As measured, FeCl2 (R-3m) has an ordered moment of 4.2 μB (for Fe, 4.2 K). Within r2SCAN0, CdCl2-type FeCl2 is found to have a m_spin(Fe) of 3.66 μ_B.